{"formula": "K", "sg": "Im-3m", "xc": "optB88-vdW", "volume of the conventional unit cell (2 atoms) [Å³]": 144.6}
{"formula": "Os2LaB2", "sg": "P6222", "xc": "r2SCAN+rVV10", "volume of the unit cell [Å³]": 230.1, "number of atoms in the cell": 15}